First-principles data

Calculations on ⅔ CH3 + ⅓ I on Si(111) at +3% strain with PBEsol (remark: counted from the hydrogen-terminated face) yield a Δ(surface stress) of -0.262 N/m.
With VASP (PBE), we obtain for (2/3 CN + 1/3 Cl)/3C-SiC(111) (Si face, ε = −3%) (remark: counted from the hydrogen-terminated face) a Δ(surface stress) of -4.53 N/m.